Calculated properties

According to r2SCAN+rVV10, rubidium potassium sodium bromide (Rb₃KNa₂Br₆) [C2/m] has a Na NQCC (absolute value) of 0.531 MHz and a maximum sodium nuclear quadrupole resonance (NQR) frequency of 0.268 MHz.
At the r2SCAN level, strontium ruthenium phosphide (SrRu₂P₂) [I4/mmm] shows a Ru NQCC (absolute value) of 61.0 MHz, a maximum ruthenium nuclear quadrupole resonance (NQR) frequency of 18.3 MHz, an electric field gradient (EFG) Vzz at phosphorus nuclei of -0.39 ×10²¹ V/m² and a P-site field-gradient asymmetry parameter of 0.00.
According to r2SCAN, La2MnPt4Ga3 [P-4m2] has a Mn NQCC (absolute value) of 9.72 MHz and a maximum manganese nuclear quadrupole resonance (NQR) frequency of 2.92 MHz.
According to r2SCAN+rVV10, cesium chromium sulfide (Cs₄CrS₄) [P4₂/nmc] has a Cr NQCC (absolute value) of 4.34 MHz, a maximum chromium nuclear quadrupole resonance (NQR) frequency of 2.17 MHz, an electric field gradient (EFG) Vzz at sulfur nuclei of 5.05 ×10²¹ V/m², a S-site field-gradient asymmetry parameter of 0.23, a S NQCC (absolute value) of 8.47 MHz and a maximum sulfur nuclear quadrupole resonance (NQR) frequency of 4.27 MHz.
According to r2SCAN+rVV10, C6H6Cl2KNO3S [P21/c] has a N NQCC (absolute value) of 6.44 MHz, a maximum nitrogen nuclear quadrupole resonance (NQR) frequency of 6.31 MHz, an electric field gradient (EFG) Vzz at sulfur nuclei of -1.09 ×10²¹ V/m², a S-site field-gradient asymmetry parameter of 0.85, a S NQCC (absolute value) of 1.84 MHz and a maximum sulfur nuclear quadrupole resonance (NQR) frequency of 1.02 MHz.
According to r2SCAN+rVV10, KNaHg2Br6 [R-3] has a Na NQCC (absolute value) of 0.258 MHz, a maximum sodium nuclear quadrupole resonance (NQR) frequency of 0.129 MHz, an electric field gradient (EFG) Vzz at bromine nuclei of 37.8 ×10²¹ V/m², a Br-site field-gradient asymmetry parameter of 0.12, a Br NQCC (absolute value) of 282 MHz and a maximum bromine nuclear quadrupole resonance (NQR) frequency of 141 MHz.
At the r2SCAN level, chromium gallium carbide (Cr₂GaC) [R3̄m] shows a Ga NQCC (absolute value) of 62.5 MHz, a maximum gallium nuclear quadrupole resonance (NQR) frequency of 31.3 MHz, an electric field gradient (EFG) Vzz at carbon nuclei of 0.07 ×10²¹ V/m² and a C-site field-gradient asymmetry parameter of 0.00.
At the r2SCAN level, La₆RuPd₂ intermetallic [P2₁/c] shows a Pd NQCC (absolute value) of 130 MHz and a maximum palladium nuclear quadrupole resonance (NQR) frequency of 37.3 MHz.
According to r2SCAN+rVV10, RbPbBr₂Cl [I4/mcm] has a Cl NQCC (absolute value) of 16.5 MHz and a maximum chlorine nuclear quadrupole resonance (NQR) frequency of 8.26 MHz.
At the r2SCAN level, magnesium platinum copper silicide (Mg₂Pt₃CuSi₄) [P4̄m2] shows a Cu NQCC (absolute value) of 9.84 MHz and a maximum copper nuclear quadrupole resonance (NQR) frequency of 4.92 MHz.
According to r2SCAN+rVV10, thallium lead indium chloride (TlPbInCl₆) [P312] has an In NQCC (absolute value) of 3.25 MHz, a maximum indium nuclear quadrupole resonance (NQR) frequency of 0.541 MHz, an electric field gradient (EFG) Vzz at chlorine nuclei of 9.99 ×10²¹ V/m², a Cl-site field-gradient asymmetry parameter of 0.81, a Cl NQCC (absolute value) of 19.7 MHz and a maximum chlorine nuclear quadrupole resonance (NQR) frequency of 10.9 MHz.
According to r2SCAN, BiCuGe2S6 [C2/c] has a Cu NQCC (absolute value) of 27.7 MHz, a maximum copper nuclear quadrupole resonance (NQR) frequency of 13.9 MHz, an electric field gradient (EFG) Vzz at germanium nuclei of -2.04 ×10²¹ V/m², a Ge-site field-gradient asymmetry parameter of 0.62, a Ge NQCC (absolute value) of 9.66 MHz and a maximum germanium nuclear quadrupole resonance (NQR) frequency of 1.56 MHz.